First-principles data

DFT (LDA) run on LiY2Si2 (P4/mbm, no. 127) finished: unit cell volume (Z = 2) = 202.7 Å³
PET-OMat-S (machine-learned potential) run on Sn3CuAgAu7 (Imm2, no. 44) finished: unit-cell volume = 457.4 Å³, number of atoms in the cell = 24, volume per atom = 19.06 Å³
r2SCAN+D3(BJ) run on GaInP2 (Cmmm, no. 65) finished: unit cell volume (16 atoms) = 381.5 Å³, volume per atom = 23.84 Å³
r2SCAN+rVV10 run on WSn7Ag16Te16Se8 (Pm, no. 6) finished: unit cell volume (Z = 1) = 1473 Å³
DFT-r2SCAN run on Al4Fe9La6As (I4/mcm, no. 140) finished: volume of the unit cell (80 atoms) = 1622 Å³
DFT-r2SCAN run on NiNdB5O10 (P21/c, no. 14) finished: conventional cell volume = 619.5 Å³, number of formula units Z = 4, volume per atom = 9.110 Å³
DFT-r2SCAN run on Pd3LaSi2 (Imma, no. 74) finished: unit-cell volume = 418.3 Å³, number of atoms in the cell = 24
DFT-r2SCAN run on C14 V2Ta finished: unit cell volume (Z = 4) = 178.9 Å³
DFT-r2SCAN run on Na3PO2S2 (P21/c, no. 14) finished: cell volume V (32 atoms) = 576.3 Å³
optB88-vdW run on ScLi2CsBr6 (R-3, no. 148) finished: cell volume V (hexagonal axes) = 970.9 Å³, number of formula units Z = 3
DFT-r2SCAN run on BiSnPd2 (Pmmn, no. 59) finished: volume of the unit cell (Z = 2) = 170.6 Å³, volume per atom = 21.33 Å³
DFT-r2SCAN run on MoW2N3 (P4/mmm, no. 123) finished: conventional cell volume = 68.82 Å³, number of atoms in the cell = 6
PBE+D3 run on CuSbS2 (Amm2, no. 38) finished: volume of the unit cell = 153.0 Å³, number of atoms in the cell = 8
DFT-PBEsol run on PtMg2Si (P63/mmc, no. 194) finished: conventional cell volume = 133.9 Å³, number of atoms in the cell = 8, volume per atom = 16.74 Å³
DFT-PBEsol run on Zn3LaSi2 (P6/mmm, no. 191) finished: volume of the unit cell = 105.3 Å³, number of atoms in the cell = 6
revPBE run on SnGe4Te5 (R3m) finished: cell volume (hexagonal axes) = 927.6 Å³, number of formula units Z = 3
DFT-r2SCAN run on Ca2C3 (Pnnm, no. 58) finished: unit-cell volume (10 atoms) = 170.3 Å³, volume per atom = 17.03 Å³
SCAN+rVV10 run on Bi2HoO4Cl (P4/mmm, no. 123) finished: unit cell volume = 130.8 Å³, number of formula units Z = 1
r2SCAN+rVV10 run on Ga18PtNi8S36 (C2/m, no. 12) finished: unit-cell volume = 2460 Å³, number of atoms in the cell = 126
r2SCAN+rVV10 run on ZnIn5Te8 (C2) finished: cell volume = 978.3 Å³, number of atoms in the cell = 28
r2SCAN+D3(BJ) run on GaPGeS (P3m1, no. 156) finished: volume of the conventional unit cell (4 atoms) = 87.34 Å³
SCAN run on ZnCs2Ge3Te8 (P212121, no. 19) finished: conventional cell volume (56 atoms) = 2088 Å³, volume per atom = 37.28 Å³
DFT-PBEsol run on Al4RhLaSi2 (P4/mmm, no. 123) finished: cell volume V = 143.0 Å³, number of formula units Z = 1
DFT (LDA) run on ZnCa2O3 (Immm, no. 71) finished: cell volume V = 146.2 Å³, number of formula units Z = 2
DFT-r2SCAN run on NaBiF4 (I41/amd) finished: cell volume (24 atoms) = 342.2 Å³
DFT-r2SCAN run on NbSmSi (P4/nmm, no. 129) finished: conventional cell volume = 130.2 Å³, number of formula units Z = 2, volume per atom = 21.70 Å³
DFT-r2SCAN run on Al8Ag8CaSr3 (I4mm, no. 107) finished: unit cell volume = 866.5 Å³, number of atoms in the cell = 40, volume per atom = 21.66 Å³
EAM (force field) run on CuAg2Co9 (Pm, no. 6) finished: volume of the unit cell = 147.6 Å³, number of atoms in the cell = 12
DFT-r2SCAN run on Al2GeTe (I-42d) finished: volume of the conventional unit cell (Z = 4) = 427.8 Å³
MACE-MPA-0 (machine-learned potential) run on Na6SbAsO8 (P23) finished: volume of the conventional unit cell = 242.2 Å³, number of formula units Z = 1
DFT-r2SCAN run on Nb6W (R-3) finished: unit-cell volume (hexagonal axes) = 370.2 Å³, number of formula units Z = 3
DFT-PBEsol run on PdNi (R-3m, no. 166) finished: cell volume V (hexagonal axes, 6 atoms) = 76.21 Å³